[SevenNet-l3i5 (machine-learned potential)] GaAl2BP4 (space group P3m1, No. 156): cell volume (8 atoms) = 148.4 Å³
[PBEsol] AuPdIn8 (space group C222, No. 21): unit-cell volume = 480.3 Å³, number of atoms in the cell = 20
[PBE] AlGa3As4 (space group Pm-3m, No. 221): volume of the unit cell = 155.3 Å³, number of formula units Z = 1, volume per atom = 19.42 Å³
[r2SCAN] tantalum diselenide (space group C2/m, No. 12): unit cell volume (18 atoms) = 417.4 Å³, volume per atom = 23.19 Å³
[BEEF-vdW] Na4Cd4P2BiSb (space group Pm, No. 6): unit cell volume = 320.6 Å³, number of atoms in the cell = 12
[r2SCAN] TcN (space group Pm-3m): cell volume (6 atoms) = 64.86 Å³, volume per atom = 10.81 Å³
[PBEsol] In2GaAs3 (space group Imm2, No. 44): volume of the conventional unit cell = 315.4 Å³, number of atoms in the cell = 12, volume per atom = 26.28 Å³
[r2SCAN] Mn12Fe17 (space group I-43m, No. 217): unit cell volume = 718.0 Å³, number of formula units Z = 2
[r2SCAN] CaZn2Ge2 (space group I4/mmm, No. 139): unit cell volume (10 atoms) = 191.8 Å³, volume per atom = 19.18 Å³
[PET-OMat-S (machine-learned potential)] lithium aluminum disulfide (space group R3m, No. 160): unit cell volume (hexagonal axes, Z = 3) = 241.4 Å³
[optB88-vdW] Hf2Sn (space group I4/mmm, No. 139): cell volume (6 atoms) = 130.6 Å³
[optB88-vdW] CaMgAgY (space group F-43m, No. 216): cell volume V = 406.9 Å³, number of atoms in the cell = 16
[MACE-MPA-0 (machine-learned potential)] BaPt3Cu2 (space group P6/mmm, No. 191): unit cell volume = 111.3 Å³, number of atoms in the cell = 6
[MACE-MPA-0 (machine-learned potential)] CaHf2Ir2 (space group I4/mmm, No. 139): volume of the conventional unit cell = 222.4 Å³, number of formula units Z = 2
[MACE-MPA-0 (machine-learned potential)] silver metaborate (space group I-42d, No. 122): unit-cell volume = 152.5 Å³, number of formula units Z = 4, volume per atom = 9.534 Å³
[r²SCAN+rVV10] Ag2ScInTe4 (space group I-42m, No. 121): unit cell volume (16 atoms) = 534.1 Å³, volume per atom = 33.38 Å³
[r2SCAN] LiHg2BSe4 (space group I-4, No. 82): cell volume = 369.3 Å³, number of atoms in the cell = 16
[PBEsol] PbSn3 (space group P-6m2, No. 187): unit cell volume = 121.1 Å³, number of formula units Z = 1
[HSE06] Cs3Au2Cl (space group Immm, No. 71): unit-cell volume = 583.8 Å³, number of atoms in the cell = 12, volume per atom = 48.65 Å³
[r²SCAN+rVV10] Ba2SnTe4 (space group Ama2): volume of the conventional unit cell = 1124 Å³, number of atoms in the cell = 28, volume per atom = 40.16 Å³
[HSE06] Lu2AlSn3O6 (space group C2/m, No. 12): unit cell volume = 360.9 Å³, number of formula units Z = 2
[r²SCAN+rVV10] CaLaPd (space group Cmcm, No. 63): unit cell volume (12 atoms) = 374.0 Å³
[PET-OMat-S (machine-learned potential)] Pb2SSe (space group R-3m): volume of the conventional unit cell (hexagonal axes, 12 atoms) = 342.2 Å³
[HSE06] MgCdZn5Se7 (space group R3m): unit-cell volume (hexagonal axes) = 1024 Å³, number of formula units Z = 3